ordered Si0.125Ge0.875 (space group No. 115) (uniaxially strained by -1% along [110]) was studied in HSE06, where its lattice constant a equals 3.985 Å, its lattice constant c equals 11.30 Å, its density equals 4.963 g/cm³, its mean distance to the nearest neighbour equals 2.438 Å, its shortest distance from Ge to its first shell of neighbours equals 2.416 Å and its longest distance from Ge to its first shell of neighbours equals 2.454 Å.
Within r²SCAN, the (100) surface of NiSb3 (space group Im-3) is found to have an adsorption energy of whole H2O in r2SCAN of -0.32 eV.
Within r2SCAN+rVV10, Mo6BaTe3S3 (space group No. 174) is found to have a calculated band gap with spin-orbit coupling of 0.00 eV.
Within PBEsol, In2ScN3 (space group No. 71) is found to have a hole mass (harmonic mean over directions) of 0.430 m_e, a shear modulus (Hill average) of 105.1 GPa, a Young's modulus (Hill average) of 265.8 GPa, a Poisson's ratio (Hill average) of 0.265 and a longitudinal speed of sound in a polycrystal of 6.747 km/s.